At the r2SCAN with HSE06 band edges level, a barium vacancy in barium aluminum borate difluoride [P6̄2c] shows a FWHM at 300 K of the luminescence from electron capture by a centre of charge -1 of 0.94 eV.

At the r²SCAN level, In₂AgNaTe₄ [I4̄2m] shows a V/N of 36 Å³/atom.

At the r2SCAN+rVV10 level, La2MnSnSe5 [Cmc21] shows a total magnetic moment per atom of 0.0 μB/atom.

According to r²SCAN, Ba3Al2N4 [C2/c] (at 300 K) has a κ_lat (a axis) of 1.6 W/mK, a b-axis lattice thermal conductivity of 2.2 W/mK and a lattice part of the thermal conductivity along c of 2.5 W/mK.

According to r2SCAN+SOC, holes in Rb2MgH4 [Pnma] has a largest ratio of power factor to scattering time at 300 K of 9.8 ×10¹⁰ W/(m K² s), a largest ratio of power factor to scattering time at 600 K of 14 ×10¹⁰ W/(m K² s) and a largest ratio of power factor to scattering time at 900 K of 14 ×10¹⁰ W/(m K² s).

At the MS1 level, ordered In₀.₅Sc₀.₅N [I4̄2d] (cell parameters taken from InGaN₂) shows a computed E_g (direct) of 3.008 eV.

According to r²SCAN, LaOSe [Cmce] has an average phonon frequency of the La atoms of 130 cm-1, an average phonon frequency of the O atoms of 335 cm-1 and an average phonon frequency of the Se atoms of 133 cm-1.

According to r2SCAN+rVV10, PdPtS4 [P2/m] has an electronic DOS in a window of about ±0.4 eV centered on the Fermi energy of 0.164 states/eV per atom.

According to r2SCAN+rVV10, NbBSe [R-3m] has a V/N of 15 Å³/atom.

At the HSE level, Co2(PO4)(OH) [Pnnm] shows a computed smallest direct band-gap energy E_g,dir of 4.34 eV.

According to r²SCAN, CoZr₃N [Cmcm] has a magnetic Curie temperature of 243 K, a MFA critical temperature T_c of 339 K, a Curie–Weiss temperature of 339 K and a magnon bandwidth of 349 meV.

According to r²SCAN, Ga₂Au₅Ba₂ [P4/mmm] has a Ga-site V_zz of 6.60 ×10²¹ V/m², an EFG asymmetry parameter η at the Ga site of 0.00, an unsigned quadrupole coupling constant (QCC) of Ga of 27.3 MHz and a position of the highest-frequency peak in the gallium NQR spectrum of 13.6 MHz.

According to r²SCAN, gallium(III) fluoride [Pnma] has an E_above_hull of 0.0 meV per atom, an atomisation energy per atom of 4.27 eV per atom and a crystallographic density D_x of 4.45 g/cm^3. In the lab, GaF3 (R-3c) shows a cohesive energy of 4.35 eV per atom (heats of formation) and a density of 4.5 g/cm³.

According to HISS, a (111)-oriented slab of Pb₃Yb (~8 Å thick, outermost Pb replaced by In) (remark: doubtful) has an electron work function of 3.7 eV.

At the r2SCAN+rVV10 level, chalcopyrite zinc tin diarsenide shows an orientation-averaged linear CTE (100 K) of 3.2 ppm/K, an orientation-averaged linear CTE (200 K) of 5.8 ppm/K, an orientation-averaged linear CTE (300 K) of 6.5 ppm/K, an orientation-averaged linear CTE (400 K) of 6.8 ppm/K, an orientation-averaged linear CTE (500 K) of 6.9 ppm/K and an orientation-averaged linear CTE (700 K) of 7.0 ppm/K.

According to mBEEF, NbWC2 [Pmm2] (1 + 1 superlattice) has a computed energy band gap of 0.0 eV.

At the r2SCAN+U level, NpLaSr₂O₆ [P2₁/c] shows a V/N of 16 Å³/atom.

At the r2SCAN+rVV10 level, Al₂InBiSe₆ [C2/c] shows an E_above_hull of 56 meV per atom, an atomisation energy per atom of 3.62 eV per atom, a crystallographic density D_x of 5.38 g/cm^3 and a formation energy with SOC of -0.695 eV per atom.

At the r²SCAN level, SrRb₂P₂O₇ [C2/c] shows a stiffness coefficient c11 of 90.5 GPa, a stiffness coefficient c12 of 27.8 GPa, a stiffness coefficient c13 of 33.1 GPa, a stiffness coefficient c22 of 87.6 GPa, a stiffness coefficient c23 of 23.1 GPa and a stiffness coefficient c33 of 72.5 GPa.

According to r²SCAN, AlCo₆Sc₁₂ [Im3̄] has an E_form of -0.2 eV per atom.

According to r2SCAN+rVV10, MnTeSe₄ [C2/m] has a monolayer thickness between outermost atomic centers of 3.15 angstrom, a bulk interlayer spacing of 5.98 angstrom and a minimum interlayer atom–atom distance of 3.65 angstrom.

At the r²SCAN level, Ca2HfSnN4 [P2/m] shows an energy separation between the two highest valence bands of 0.00 eV.

According to r2SCAN+rVV10 with HSE06 band edges, copper on the yttrium site in CuYBaTe₃ [Cmcm] (at the defect's most favorable μ limit) (remark: further charges may be stable) has a defect formation energy of the -1 charge state for E_F at the valence band edge of 1.85 eV and a defect formation energy of the -2 charge state for E_F at the valence band edge of 2.00 eV.

At the r2SCAN+rVV10 level, amorphous Ge–As–Te–Se (18 at.% Ge, 39 at.% As, 28 at.% Te and 15 at.% Se) (remark: a learned potential made the glass) shows a dens. of 4.980 g/cm^3, an elastic modulus (E) of 23.468 GPa, an average coordination number of 2.773, a mean bond distance of 2.535 angstrom and a formation energy of 0.028 eV per atom.

At the r²SCAN level, MnScSb₂ [P4/nmm] shows a fractional change in magnetic moment per fractional change in volume of 0.42 and a bulk modulus (K) of 66.2 GPa.

According to r2SCAN with HSE06's opening, amorphous SiO₂/largely crystalline HfO₂ with a mixed oxide layer of 50% Li and 50% Sn at 3.6×10¹⁴ cations/cm² (remark: a learned potential made the glass; this method failed its lab check) has a computed bandgap (slab calculation) of 4.181 eV.

At the r2SCAN+U level, PdCuLa₂O₆ [P2₁/c] shows an average Bader charge of La of 2.16 e, an average Bader charge of Cu of 1.25 e, an average Bader charge of Pd of 1.42 e and an average Bader charge of O of -1.17 e.

At the HSE level, a defect pair of a silicon dopant on a hafnium site and a silicon dopant on a hafnium site in ordered Hf₀.₅Zr₀.₅O₂ [Pc] (ordered arrangement of the alloy atoms) shows a (+/0) CTL above the VBM of 1.22 eV and a (+/0) CTL below the CBM of 4.36 eV.

At the r²SCAN level, CaAgScF6 [P42nm] shows a root mean square atomic displacement (Ag, ∥ c, 298 K) of 0.124 angstrom, a u_rms of Ag perpendicular to c at 298 K of 0.166 angstrom, a root mean square atomic displacement (Ca, ∥ c, 298 K) of 0.105 angstrom, a u_rms of Ca perpendicular to c at 298 K of 0.120 angstrom, a root mean square atomic displacement (Sc, ∥ c, 298 K) of 0.100 angstrom and a u_rms of Sc perpendicular to c at 298 K of 0.107 angstrom.

At the r²SCAN level, In₃Y₂Ge₃ [Pmmm] shows a reflectivity at 450 nm of 68 %, a reflectivity at 550 nm of 68 %, a reflectivity at 633 nm of 70 % and a reflectivity at 650 nm of 70 %.

According to r2SCAN+rVV10, Cs2WSe4 [Pnma] has a n(Cs 5p) per atom summed over filled states of 6.0, a normalized first moment of the occupied Cs 5p projected density of states about the VBM of -7.68 eV, a n(W 5d) per atom summed over filled states of 4.7, a n(Se 4p) per atom summed over filled states of 4.6 and a normalized first moment of the occupied Se 4p projected density of states about the VBM of -1.73 eV.

At the r²SCAN level, zinc germanium diphosphide [Pna2₁] shows a lowest q = 0 optical phonon frequency ν_opt (minus sign if imaginary) of 78.59 cm-1, a ⟨ε_∞⟩ of 10.19 and a n_∞ (orientational average) of 3.192. Experimentally, ZnGeP2 (chalcopyrite, I-42d) has an electronic permittivity of 10.07 and a refractive index of 3.1 (mid-infrared).